DFT results

| Compound | Space group | Case | Functional | Remark | Result |
|---|---|---|---|---|---|
| Al5SnSr5 | P-6m2 | - | r2SCAN meta-GGA | - | absorption of a small sphere in water (400 to 700 nm) 17 μm²/μm³; absorption of a small sphere in water (700 to 1350 nm) 4.8 μm²/μm³ |
| AuNi2Se4 | P-1 | - | r2SCAN meta-GGA | - | shear modulus 10.6 GPa; Young's modulus 28.7 GPa; Poisson ratio 0.35; density 6.85 g/cm³; hydrostatic bulk modulus 12.8 GPa; universal anisotropy index 15 |
| Fr3Cu3Sb2 | R-3m | - | r²SCAN+rVV10 | - | mean Bader charge (Fr) 0.71 e; mean Bader charge (Cu) -0.15 e; mean Bader charge (Sb) -0.83 e |
| SrAg0.5Cu0.5As | P6_3/mmc | disordered solid solution | HSE06 hybrid DFT | - | gaps to the conduction edge at other points (M) 0.83 eV |
| Al2Cu4MgTi | P4/mmm | - | r2SCAN meta-GGA | - | shear modulus 60.7 GPa; Young's modulus 156 GPa; Poisson ratio 0.29; density 5.80 g/cm³; hydrostatic bulk modulus 123 GPa; universal anisotropy index 1.8 |
| B2CoIr2Sc | Cmmm | - | r2SCAN meta-GGA | - | quadrupole coupling size (Co) 4.79 MHz; highest NQR line (Co) 1.02 MHz |
| La2Mn3O9Sr | P-3c1 | - | r²SCAN+U | - | field gradient Vzz (Sr) 3.68 ×10²¹ V/m²; field gradient's asymmetry (Sr) 0.00; quadrupole coupling size (Sr) 27.2 MHz; highest NQR line (Sr) 4.53 MHz; field gradient Vzz (La) 3.36 ×10²¹ V/m²; field gradient's asymmetry (La) 0.00 |
| Mg11O21V10 | C2/m | - | r2SCAN meta-GGA | - | shear modulus 114 GPa; Young's modulus 283 GPa |
| AsHgSb | R3m | - | r²SCAN+rVV10 | - | daylight through a 10 nm film 20 %; width of hyperbolic range 0.00 eV; mean interband ε2 from 800 to 2500 nm 3.9 |
| C2TiV2 | Immm | - | r2SCAN meta-GGA | - | mean phonon frequency (Ti) 262 cm-1; mean phonon frequency (V) 302 cm-1; mean phonon frequency (C) 641 cm-1 |
| As2O7V | P2_1 | - | r²SCAN+U | - | formation energy -1.67 eV per atom |
| Pt (111)/fluorite-structured SrF2 (111) interface | - | - | r²SCAN+rVV10 | this method failed a lab check: a work of adhesion's change between two substrates | work of separation 0.53 J/m²; work of adhesion (at most twice the metal's surface energy) 0.53 J/m²; contact angle 138 degrees |